compound & symmetry & theory & cell volume V (12 atoms) [Å³] \\
\hline
Th2IrSi3 & Imm2 & r2SCAN & 247.9 \\